Re2Ti5O14 [P21/c, No. 14]
functional: DFT (r2SCAN)
unit cell volume (42 atoms): 444.8 Å³

ZrSi3O8 [P3m1]
functional: DFT-PBEsol
unit cell volume: 239.4 Å³
number of atoms in the cell: 12
volume per atom: 19.95 Å³

Zn2Al2O5 [C2/m]
functional: DFT (r2SCAN)
unit cell volume: 1414 Å³
number of atoms in the cell: 144
volume per atom: 9.820 Å³

rock salt tin selenide [Fm-3m, No. 225]
functional: DFT-PBEsol
unit cell volume (Z = 4): 210.2 Å³